With DFT-r2SCAN, we obtain for Lu2In2Zr3O12 in P1 a volume of the unit cell (19 atoms) of 237.9 Å³ and a volume per atom of 12.52 Å³.
Calculations on Bi2 Ga1 In1 in P-4m2 with DFT (LDA) yield a cell volume of 134.1 Å³ and a number of formula units Z of 1.
Calculations on Ga1 S3 Tl3 in P21/c with optB86b-vdW yield a cell volume (Z = 4) of 748.4 Å³.
Calculations on C2 Ta3 Ti1 in P3m1 with PET-OMat-S (machine-learned potential) yield a cell volume V of 82.54 Å³ and a number of formula units Z of 1.
Calculations on B3 O6 Sb1 in P213 with DFT-r2SCAN yield a volume of the conventional unit cell (Z = 4) of 1597 Å³.
With DFT-HSE06, we obtain for Pd5 Sb1 Y1 in P4/mmm a unit-cell volume of 125.9 Å³ and a number of formula units Z of 1.
With r2SCAN+rVV10, we obtain for C18H15Cl3PSb in P-1 a cell volume (76 atoms) of 908.2 Å³.
Calculations on Hg2 Mg3 Se5 in R3m with SevenNet-l3i5 (machine-learned potential) yield a cell volume (hexagonal axes) of 857.8 Å³, a number of atoms in the cell of 30 and a volume per atom of 28.59 Å³.
With DFT (LDA), we obtain for Cu7 Pb1 in Fm-3m a cell volume (Z = 4) of 404.8 Å³.
Calculations on Al2 Ga2 S3 Te3 in Cm with r2SCAN+D3(BJ) yield a unit cell volume (20 atoms) of 485.7 Å³.
With r2SCAN+rVV10, we obtain for tungsten dinitride in P-6m2 a unit cell volume (3 atoms) of 28.38 Å³.
Calculations on Ga1 N1 Nb1 Ta2 in Cmc21 with DFT-HSE06 yield a volume of the conventional unit cell of 285.4 Å³ and a number of formula units Z of 4.
With SevenNet-l3i5 (machine-learned potential), we obtain for Hf2 O8 Ti1 V1 in Pmm2 a volume of the unit cell (Z = 1) of 154.8 Å³.
Calculations on Ir8 Pt1 in C2/m with GFN1-xTB (tight binding) yield a unit cell volume of 280.7 Å³ and a number of formula units Z of 2.
Calculations on BiAlO3 in P63/mmc with DFT-r2SCAN yield a cell volume (10 atoms) of 128.0 Å³ and a volume per atom of 12.80 Å³.
Calculations on Ir1 Ni1 Pt2 in Pmmm with DFT-PBEsol yield a cell volume (4 atoms) of 54.89 Å³.
With DFT (LDA), we obtain for TiMn2 Laves phase a unit-cell volume (Z = 4) of 141.9 Å³.
Calculations on As1 Ca1 P1 Pd2 in I4/mmm with DFT-r2SCAN yield a cell volume (Z = 4) of 360.6 Å³.
Calculations on N1 Ni1 Si1 Y1 in P4/nmm with SevenNet-l3i5 (machine-learned potential) yield a volume of the unit cell (Z = 2) of 113.4 Å³.
With DFT-PBEsol, we obtain for Ag1 Hf2 In1 in P4/mmm a conventional cell volume (4 atoms) of 78.97 Å³.
With DFT-PBE, we obtain for Cs2 Li1 S4 Sb1 in C2 a unit cell volume (16 atoms) of 554.6 Å³.
Calculations on SrEuSiGe3 in Imm2 with DFT-PBEsol yield a cell volume V of 274.9 Å³ and a number of atoms in the cell of 12.
Calculations on N2 Sc1 Ti1 in P4/nmm with DFT-r2SCAN yield a cell volume V of 82.96 Å³ and a number of formula units Z of 2.
With PBE0, we obtain for Cs2Rb3KTa2O8 in R3 a cell volume (hexagonal axes) of 3495 Å³ and a number of formula units Z of 9.